Computed values

Calculations on Cl4 F2 K2 Os1 (space group No. 139) with r²SCAN+rVV10 yield an atomization energy per atom with SOC of 3.72 eV/atom.
With r²SCAN and r²SCAN+rVV10, we obtain for Ga1 Se2 (space group No. 2) a highest polar LO phonon frequency of 308 cm-1.
With DFT (r2SCAN), we obtain for K3ScSi2O7 (space group P63/mmc) an electron occupation of the 2p subshell per oxygen atom of 5.2 and a band center ε_2p − E_VBM of occupied O states of -2.32 eV.
With DFT (r2SCAN), we obtain for Al2 Si2 Y1 (space group No. 164) a perceptual lightness L* of 73, an a* (CIELAB colour) of 0.00, a b* (CIELAB color) of -2 and a chroma in the CIE L*a*b* colour space of 2.
With r²SCAN+rVV10, we obtain for Sb(0001)/monolayer MoSe2 a Wad (unrelaxed) of 0.266 J/m², an interlayer spacing at the contact of 3.47 Å, a contact work function of 4.23 eV and a vacuum level shift on adding the 2D layer of -0.0182 eV.
With Stillinger-Weber (force field), we obtain for Hg2 S2 Se2 Te1 Zn3 (space group No. 6) a cell volume per atom of 24.8 Å³ per atom.
Calculations on CdCl2-type NiO2 with r²SCAN+U+rVV10 yield a Ni–O nearest-neighbor distance of 1.86 Å.
With DFT (r2SCAN), we obtain for Al2 Ni1 Pd1 (space group No. 123) a perceptual lightness L* of 63, an a* (CIELAB colour) of 12, a b* (CIELAB color) of -9 and a chroma in the CIE L*a*b* colour space of 15.
Calculations on ordered Mg0.8Zn0.2O (space group No. 12) with DFT (r2SCAN) yield a b-axis hole effective mass of 0.94 m_e, a hole eff. mass (19° from bc-plane normal) of 3.0 m_e and a hole eff. mass (19° from c) of 3.7 m_e.
With DFT (r2SCAN), we obtain for full-Heusler Fe2NbAl (space group No. 225) a cell volume per atom of 12.7 Å³ per atom.
With r²SCAN+U, we obtain for the (101) double perovskite Mn2CrSbO6 surface (O termination above O and O) a surface energy per unit area of 1.22 J/m².
Calculations on Be1 Li2 O4 Si1 (space group No. 82) (temperature: 300) with Boltzmann equation in r²SCAN yield a lattice thermal conductivity (κxx + κyy + κzz)/3 at 300 K in r2SCAN of 29.6 W/m·K, a lowest directional κL at 300 K (r2SCAN, phonon BTE) of 27.99 W/m·K, a max/min LTC anisotropy at 300 K (DFT-r2SCAN + BTE) of 1.18, an average frequency-normalised phonon linewidth at 300 K (Boltzmann transport, r2SCAN) of 0.66 % and a ratio of coherence conductivity κc to total lattice thermal conductivity κL at 300 K (BTE with the r2SCAN functional) of 0.99 %.
Calculations on As4 La3 Rh4 (space group No. 71) with DFT (r2SCAN) yield an interband part of Im ε(ω) at a photon energy of 3 eV of 15 and an interband part of Im ε(ω) at a photon energy of 5 eV of 9.3.
With PBE0, we obtain for the N_O–Ca_Y complex in C-type Y2O3 (remark: the host may rearrange around Ca_Y–N_O(+5); Ca_Y–N_O(+5) may not be converged) a (5+/3+) charge transition level above the VBM of 0.64 eV.
With DFT (r2SCAN), we obtain for Cu1 Mg1 Si1 (space group No. 44) an average QTAIM charge of Mg of 1.63 e, an average QTAIM charge of Cu of -0.75 e and an average QTAIM charge of Si of -0.88 e.
Calculations on Fe6 Ge4 Li1 (space group No. 166) with DFT (r2SCAN) yield an electric field gradient Vzz at Li of -0.02 ×10²¹ V/m², an electric field gradient Vzz at Fe of -6.05 ×10²¹ V/m² and an iron electric field gradient (EFG) asymmetry parameter of 0.23.